First-principles data

Task: estimate the r2SCAN+rVV10 result for Fe2NbS3 (P21/m).
Answer: elastic constant (C44) 48.8 GPa, elastic constant (C55) 27.2 GPa, elastic constant (C66) 23.0 GPa, elastic constant (C15) 11.7 GPa, elastic constant (C25) 8.7 GPa and elastic constant (C35) 33.0 GPa

Task: estimate the r²SCAN result for La4C7 (P21/c).
Answer: elastic constant (C11) 148 GPa, elastic constant (C12) 71.4 GPa, elastic constant (C13) 64.9 GPa, elastic constant (C22) 168 GPa, elastic constant (C23) 59.4 GPa and elastic constant (C33) 162 GPa

Q: What does r2SCAN+rVV10 give for C28H32Cl2MnN8O2 (P-1)?
A: The elastic constant (C11) is 24.6 GPa, the elastic constant (C12) is 9.9 GPa, the elastic constant (C13) is 10.0 GPa, the elastic constant (C22) is 22.5 GPa, the elastic constant (C23) is 10.5 GPa and the elastic constant (C33) is 26.1 GPa.

Q: What does r²SCAN give for Ca2GaAl3 (R-3m)?
A: The elastic constant (C11) is 123 GPa, the elastic constant (C12) is 28.5 GPa, the elastic constant (C13) is 31.3 GPa, the elastic constant (C33) is 115 GPa, the elastic constant (C44) is 45.0 GPa and the elastic constant (C14) is -0.5 GPa.